Calculated properties

* Rb₂CmCl₅ (Pnma): r2SCAN+rVV10 unit cell volume 920.3 Å³, number of atoms in the cell 32
* Cu₅BO₃Se (P1): r2SCAN+rVV10 unit cell volume (80 atoms) 1043 Å³
* LaMn3Ge2 (P63/mmc): PET-OMat-S (machine-learned potential) unit cell volume 209.6 Å³, number of formula units Z 2
* WTa₃Co₇Cu (P3m1): DFT (PBEsol) unit cell volume 146.0 Å³, number of formula units Z 1
* BaGd₂Se₃ (C2/m): PET-OMat-S (machine-learned potential) unit cell volume 340.3 Å³, number of formula units Z 2
* ScSnTe (P4/nmm): PET-MAD-S 1.6 (machine-learned potential) unit cell volume (Z = 2) 151.1 Å³, volume per atom 25.18 Å³
* Li₂Mg₂₂N₇F₂₅ (Amm2): r2SCAN+rVV10 unit cell volume (Z = 2) 1175 Å³
* La₂YIn₃Se₆ (C2/m): r2SCAN meta-GGA unit cell volume 739.0 Å³, number of atoms in the cell 24
* Ba₈BiSb₃At₄ (R-3m): r2SCAN+rVV10 unit cell volume (hexagonal axes, 48 atoms) 2247 Å³, volume per atom 46.82 Å³
* LaPt2GeSi (Pmm2): PET-MAD-S 1.6 (machine-learned potential) unit cell volume (10 atoms) 188.7 Å³
* BaZnF₂Cl₂ (R-3m): DFT (PBEsol) unit cell volume (hexagonal axes) 413.7 Å³, number of formula units Z 3
* Si3As2Se3 (Cmc21): r2SCAN+rVV10 unit cell volume 2324 Å³, number of formula units Z 12, volume per atom 24.21 Å³
* V₂O (C222): PET-MAD-S 1.6 (machine-learned potential) unit cell volume (6 atoms) 65.90 Å³, volume per atom 10.98 Å³
* HgCl (dimercury dichloride) (I4/mmm): HSE06+D3 unit cell volume 216.4 Å³, number of atoms in the cell 8, volume per atom 27.05 Å³
* RuZn3 (P63/mmc): r2SCAN meta-GGA unit cell volume 107.2 Å³, number of formula units Z 2
* GeZrO₄ (P-4m2): r2SCAN meta-GGA unit cell volume (6 atoms) 64.00 Å³
* Ga₂₇As₂₅N₂ (P1): r2SCAN meta-GGA unit cell volume 1170 Å³, number of atoms in the cell 54
* Cs2PdP2 (Cmcm): r2SCAN+rVV10 unit cell volume 622.6 Å³, number of formula units Z 4, volume per atom 31.13 Å³
* Ag₂Zn₃Ga₂ (C2/m): PET-OMat-S (machine-learned potential) (remark: doubtful: it relaxed to a cell whose proportions differ from the given one's by over 8%) unit cell volume 233.1 Å³, number of atoms in the cell 14, volume per atom 16.65 Å³
* CuInSn2O6 (R3): MACE-MPA-0 (machine-learned potential) unit cell volume (hexagonal axes, 30 atoms) 383.8 Å³, volume per atom 12.79 Å³
* Li2HfO3 (Cmmm): TPSS unit cell volume 126.9 Å³, number of atoms in the cell 12
* Ga2Al2TeS3Se2 (P1): HSE06 hybrid DFT unit cell volume (10 atoms) 252.9 Å³
* AuAgC₄P₄ (P2/c): DFT (PBEsol) unit cell volume 457.9 Å³, number of atoms in the cell 20
* Cu2Sb (P4/nmm): BEEF-vdW unit cell volume (6 atoms) 103.1 Å³